With r2SCAN, we obtain for BaGe5 (Imma) an enthalpy of formation of -0.2 eV per atom.
Calculations on GaAl2P3 (gallium aluminum phosphide) (C222) with MS2 (remark: doubtful: it includes the strain energy of another functional's geometry) yield an enthalpy of formation of -0.7 eV per atom.